DFT results

YCuSb2 (space group P4/nmm), (101) surface, ending in Sb over CuSb; r²SCAN; directionally averaged tensile surface stress 1.5 N/m